Calculated properties

Formula & Symmetry & Functional & Theoretical band gap of the nonpolar reference structure [eV] \\
\hline
LaAs2 & Cc & DFT (r2SCAN) & 0.36 \\